First-principles data

Ca₂Ir₅B₄ (space group Fmmm, No. 69) / DFT (r2SCAN) / DOS(E_F) (with SOC) 0.36 per eV per atom / cohesion energy calculated with SO coupling 6.23 eV per atom